Computed values

formula & symmetry & functional & result \\
\hline
hexagonal BaSi2 & No. 194 & r²SCAN+SOC & unit cell volume 152.0 Å³; number of atoms in the cell 6 \\
rhombohedral Zn2SnGeO6 & No. 146 & rigid-ion Morse (force field) & cell volume V (hexagonal axes) 306.4 Å³; number of atoms in the cell 30 \\
rhombohedral Ca3Cu2 & No. 148 & r²SCAN & cell volume (hexagonal axes, Z = 9) 1213 Å³ \\
α-GeSe & Pnma & rev-vdW-DF2 & unit cell volume (Z = 4) 188.8 Å³ \\